- C2/c Y2SiO5(10-1) on C2/m HgCdO2(100): r2SCAN+rVV10 with HSE06 band edges valence-band offset (Y2SiO5 minus HgCdO2) -0.615 eV, conduction-band offset (Y2SiO5 minus HgCdO2) 4.09 eV
- Pmn21 Ag3PSe4(010) on Fd-3m Ge(111): r2SCAN+rVV10 with HSE06 band edges valence-band offset (Ag3PSe4 minus Ge) -0.542 eV, conduction-band offset (Ag3PSe4 minus Ge) 0.115 eV
- tetragonal CuInSe2(103)/chalcopyrite CuAlTe2(103) heterointerface, coincidence cell 2: r2SCAN+rVV10 (remark: not checked against measurements) valence-band offset (CuInSe2 minus CuAlTe2) -0.17 eV, conduction-band offset (CuInSe2 minus CuAlTe2) -1.72 eV
- tetragonal Cs2HgO2(001)/PbFCl-type BaHCl(001) heterointerface, coincidence cell 2: r2SCAN+rVV10 with HSE06 band edges valence-band offset (Cs2HgO2 minus BaHCl) 2.37 eV, conduction-band offset (Cs2HgO2 minus BaHCl) 1.34 eV
- cubic BAs(110)/orthorhombic Si2N2O(110) heterointerface: r2SCAN+rVV10 with HSE06 band edges valence-band offset (BAs minus Si2N2O) 2.58 eV, conduction-band offset (BAs minus Si2N2O) -2.32 eV
- rhombohedral RbLaO2(10-14)/orthorhombic Bi2S3(100) heterointerface: r2SCAN+rVV10 with HSE06 band edges valence-band offset (RbLaO2 minus Bi2S3) -0.300 eV, conduction-band offset (RbLaO2 minus Bi2S3) 2.82 eV
- tetragonal ZrO2(101)/monoclinic Ba2Bi2O5(100) heterointerface: r2SCAN+rVV10 with HSE06 band edges valence-band offset (ZrO2 minus Ba2Bi2O5) -1.57 eV, conduction-band offset (ZrO2 minus Ba2Bi2O5) 1.39 eV
- α-SeO2(100)/rhombohedral Al2O3(11-23) heterointerface: r2SCAN+rVV10 with HSE06 band edges valence-band offset (SeO2 minus Al2O3) -3.25 eV, conduction-band offset (SeO2 minus Al2O3) -6.43 eV
- P-3m1 HfS2(0001) on I4/mcm KN3(100): r2SCAN+rVV10 with HSE06 band edges valence-band offset (HfS2 minus KN3) -0.390 eV, conduction-band offset (HfS2 minus KN3) -4.06 eV
- cubic Ge(100)/cubic RbCl(100) heterointerface: r2SCAN+rVV10 with HSE06 band edges valence-band offset (Ge minus RbCl) 3.68 eV, conduction-band offset (Ge minus RbCl) -1.95 eV
- tetragonal SnO2(100)/orthorhombic Si2N2O(110) heterointerface: r2SCAN+rVV10 with HSE06 band edges valence-band offset (SnO2 minus Si2N2O) -1.12 eV, conduction-band offset (SnO2 minus Si2N2O) -4.91 eV
- spinel MgSc2S4(110)/ferroelectric orthorhombic ZrO2(110) heterointerface: r2SCAN+rVV10 with HSE06 band edges valence-band offset (MgSc2S4 minus ZrO2) 2.33 eV, conduction-band offset (MgSc2S4 minus ZrO2) -0.56 eV